We ran HSE06 on Si₂P₂Se (space group Cc) and found that its calculated least direct gap is 1.89 eV.
We ran PBEsol on a cadmium atom occupying a tin lattice site (CdSn) in hexagonal SnNi₃ (1 in 6) and found that its substitution energy is 1.19 eV.
We ran HSE06 on Rb₂NiSb₂ (rubidium nickel antimonide) (space group Cmcm) and found that its calculated least direct gap is 1.46 eV.
When Rb₂AuTl intermetallic (space group I4/mmm) (no spin) is calculated with r²SCAN, the formation energy is 0.01 eV per atom.
We ran SevenNet-l3i5 (machine-learned potential) on Na₂BeO₂ (sodium beryllium oxide) (space group I4/mmm) and found that its lowest optical phonon at the zone centre (negative if imaginary) is 125.1 cm⁻¹.
When Si: silicon with 1 Al added and 3 Si removed, in charge state +1, structure bb2fb3 is calculated with PBEsol, the energy from the start is 0.17 eV.
We ran r²SCAN on MgNaBO₃ (space group C2/m) and found that its net magnetic moment is 0.00 μB per atom.
When Nb7Ga (space group Im-3m) is calculated with PBE, the volume is 17.8 Å³ per atom.
We ran r²SCAN on IF (space group C2/c) and found that its density is 4.21 g/cm³, its energy above competing phases is 287 meV/atom and its cohesive energy is 1.79 eV/atom.
We ran r²SCAN+rVV10 on RaTeCl₆ (space group R3̄m) and found that its formation energy is -1.58 eV per atom.
When B₃N₂Sb (space group I4̄m2) is calculated with PBE, the density of states within about 0.2 eV of the Fermi level is 0.212 states/eV per atom.
We ran r²SCAN+U on Ac2FeAlO6 (space group Cmmm) and found that its density is 8.70 g/cm³ and its energy above competing phases is 10 meV/atom.